{"compound": "C4H5GdN2O7S", "space_group": "P2_1/c", "method": "r2SCAN+rVV10", "O 2p orbital occupancy per atom": 4.8, "occupied O 2p band centre relative to the VBM [eV]": -3.67, "N 2p orbital occupancy per atom": 3.6, "occupied N 2p band centre relative to the VBM [eV]": -5.16, "H 1s orbital occupancy per atom": 0.5, "occupied H 1s band centre relative to the VBM [eV]": -7.36}
{"compound": "Ta11Ga4", "space_group": "P2/m", "method": "r²SCAN", "Ta 5d orbital occupancy per atom": 4.0, "occupied Ta 5d band centre relative to E_F [eV]": -2.12, "Ga 4s orbital occupancy per atom": 1.0, "occupied Ga 4s band centre relative to E_F [eV]": -7.40, "Ga 4p orbital occupancy per atom": 2.4, "occupied Ga 4p band centre relative to E_F [eV]": -3.46}
{"compound": "AgAs3Ba2Pt4", "space_group": "P-4m2", "method": "r²SCAN", "Ba 5p orbital occupancy per atom": 6.0, "occupied Ba 5p band centre relative to E_F [eV]": -13.20, "Pt 5d orbital occupancy per atom": 9.1, "occupied Pt 5d band centre relative to E_F [eV]": -3.21, "Ag 4d orbital occupancy per atom": 9.8, "occupied Ag 4d band centre relative to E_F [eV]": -4.78}
{"compound": "Cl6KNaPa", "space_group": "P-31c", "method": "r2SCAN+rVV10", "K 3p orbital occupancy per atom": 6.0, "occupied K 3p band centre relative to the VBM [eV]": -13.87, "Pa 6d orbital occupancy per atom": 2.1, "Pa 5f orbital occupancy per atom": 1.8, "occupied Pa 5f band centre relative to the VBM [eV]": -1.62, "Cl 3p orbital occupancy per atom": 5.4}